Computed values

With r2SCAN+U, we obtain for cubic quadruple perovskite Mn7SrO12 a V/N of 10 Å^3/atom.
With PBEsol, we obtain for Ni4LiSb in F-43m a V/N of 13 Å^3/atom.
With r2SCAN+rVV10, we obtain for Mo2WTe4S2 in P3m1 a V/N of 24 Å^3/atom.
With r2SCAN, we obtain for FeY6Se2 in P-62m a V/N of 25 Å^3/atom.
With SevenNet-0 (machine-learned potential), we obtain for LaSeF in P63mc a V/N of 25 Å^3/atom.
Calculations on Zn2HgS3 in R3m with PBEsol yield a V/N of 21 Å^3/atom.
Calculations on Pt4La2Ge3P in Pm with r2SCAN yield a V/N of 19 Å^3/atom.
Calculations on Hf2O in P-3m1 with vdW-DF2 yield a V/N of 16 Å^3/atom.